## MgSc2Y (Immm)
DFT (r2SCAN) results
formation energy per atom: 0.0 eV per atom

## Pt4Co (I4/m)
TM results
remark: doubtful: it includes the strain energy of another functional's geometry
formation energy per atom: 0.0 eV per atom

## Zr4Au4AlGa3 (P-43m)
DFT-PBEsol results
formation energy per atom: -0.6 eV per atom

## VPbI4 (C2/m)
hybrid DFT (HSE06) results
largest magnitude of the magnetisation integrated over one V-centred atomic sphere: 2.72 μ_B

## PaPb2Cs3O6 (P-3m1)
DFT (r2SCAN) results
calculated E_gap: 3.0 eV

## TaIrSi (F-43m)
PET-MAD-S 1.6 (machine-learned potential) results
formation energy per atom: -0.8 eV per atom

## C22H12N2O2S (P-1), at 1 GPa
r²SCAN+D3(BJ) results
calculated Eg^dir: 0.955 eV

## Fe3OF5 (P21)
r²SCAN+U results
dNN(Fe–O): 1.81 Å
dNN(Fe–F): 1.95 Å

## MoSTe on MoSSe
r²SCAN+rVV10 with HSE06 band edges results
remark: this method failed a lab check: barrier for holes
valence band discontinuity ΔEv (positive if higher in MoSSe): -0.780 eV

## Na4AlGaF10 (C2/m), +5.4% shear strain between [100] and [010]
hybrid DFT (HSE06) results
calculated E_gap: 8.1 eV

## Cs2SnI5Br (I4mm)
r²SCAN+rVV10 results
electron effective mass for density of states calculations: 0.23 m₀
effective density of states for electrons at T = 300 K: 2.8e+18 cm⁻³
energy offset of the second conduction band from the first: 3.94 eV
mh: 1.0 m₀
valence band DOS mass: 2.0 m₀
valence band effective density of states Nv at 300 K: 7.3e+19 cm⁻³

## ScTiRuO6 (P-31c)
DFT (r2SCAN) results
Vzz(O): 5.72 ×10²¹ V/m²
η of the EFG at O: 0.43
unsigned quadrupole coupling constant (QCC) of O: 3.54 MHz
highest pure quadrupole resonance frequency of oxygen: 1.03 MHz

## Mg6SiO8 (Fm-3m)
DFT-PBEsol results
average volume per atom: 10 Å3/atom

## GdNO5H2 (P21)
vdW-DF2 results
remark: in its own antiferromagnetic order
net magnetization: 0.0 Bohr magnetons per atom

## CrRh4 (I4/m), -2% biaxial strain in the (001) plane
PBEsol+DMFT results
calculated E_gap: 0.0 eV

## (C4H8O2S2)(C4H6O4) (P-1)
r²SCAN+rVV10 results
2p orbital population per C atom (occupied states): 2.8
DOS-weighted average of E − E_VBM over occupied C 2p states: -4.98 eV
1s orbital population per H atom (occupied states): 0.6
DOS-weighted average of E − E_VBM over occupied H 1s states: -5.33 eV
2p orbital population per O atom (occupied states): 4.7
DOS-weighted average of E − E_VBM over occupied O 2p states: -3.27 eV

## Ba5SrTi4O14 (Amm2)
rigid-ion Morse (force field) results
average volume per atom: 14 Å3/atom

## SnCe3Tl3S8 (R-3m)
r²SCAN+rVV10 results
formation energy per atom: -1.4 eV per atom

## CrHgTeO6 (C2/c)
DFT (r2SCAN) results
maximum local magnetic moment: 1.65 μ_B
magnetization: 0.00 T
min(E_non-FM) − EFM: -5 meV per magnetic atom

## LiSr2Pt2Al (Ibam)
DFT (r2SCAN) results
bare Drude plasma energy: 2.70 eV
smallest principal Drude plasma energy ħω_p: 1.82 eV
negative of the ratio of the real to the imaginary part of the permittivity at 633 nm: 0.51
solar absorptance αs (opaque): 42 %
fraction of daylight transmitted by a 10-nm-thick film: 38 %
hyperbolic bandwidth: 0.00 eV

## Sc4Rh2CuZn (R-3m)
DFT (r2SCAN) results
shear modulus μ: 41.0 GPa
tensile modulus: 110 GPa
Poisson coefficient: 0.34
D_calc: 6.23 g/cc
B: 116 GPa
AU: 0.13

## Pt6PdSb (P4/mmm)
DFT (r2SCAN) results
5p orbital population per Sb atom (occupied states): 3.0
centroid of the occupied Sb 5p PDOS (EF = 0): -5.87 eV

## In5RbS8 (C2/m)
DFT (r2SCAN) results
remark: without LO-TO splitting
highest-frequency Γ mode without LO–TO splitting: 351 cm⁻¹

## InNi7Ge2 (I4/mmm)
DFT (r2SCAN) results
bare Drude plasma energy: 3.67 eV
smallest principal Drude plasma energy ħω_p: 3.45 eV
lowest plasmon energy ħω_pl: 14.75 eV
negative of the ratio of the real to the imaginary part of the permittivity at 633 nm: 0.48
solar absorptance αs (opaque): 37 %
fraction of daylight transmitted by a 10-nm-thick film: 30 %